[r2SCAN+rVV10] Mg₂Pd₃Au in #65: magnetic moment per atom = 0.00 μB/atom
[r2SCANh] CaYAl₂Ta₄O₁₂ in #47: magnetic moment per atom = 0.01 μB/atom
[r2SCAN meta-GGA] TiNbO4 in Aem2: magnetic moment per atom = 0.00 μB/atom
[r2SCAN+U] CsNpI₄ in #15: magnetic moment per atom = 0.67 μB/atom
[r2SCAN+rVV10] Sc2Si2N4Se in P21: magnetic moment per atom = 0.00 μB/atom
[WC] ScTi₂NiO₆ in #146: magnetic moment per atom = 0.10 μB/atom
[r2SCANh] K₂CdGeSe₂S₂ in #42: magnetic moment per atom = 0.00 μB/atom
[r2SCAN+rVV10] Zr₃TeBr₇ in #156: magnetic moment per atom = 0.00 μB/atom
[r2SCAN meta-GGA] LiSrGe2 in Pnma: magnetic moment per atom = 0.00 μB/atom
[DFT (PBEsol)] NiAg₂Cu₄ in #160, under 10 GPa pressure: magnetic moment per atom = 0.00 μB/atom
[HSEsol] SrGa₂Te₂Se₂ in #66: magnetic moment per atom = 0.00 μB/atom
[r2SCAN meta-GGA] Rh₃CrAs₄ in #6: magnetic moment per atom = 0.22 μB/atom